Task: estimate the r2SCAN result for Y₃InO₆ (space group Cmc2₁, #36) (remark: signs depend on the cell's orientation).
Answer: SHG tensor component d33 -1.01 pm/V, SHG tensor component d32 -0.92 pm/V and SHG tensor component d31 0.18 pm/V

Task: estimate the r2SCAN result for NbRuSb half-Heusler (remark: signs depend on the cell's orientation).
Answer: SHG tensor component d14 84.4 pm/V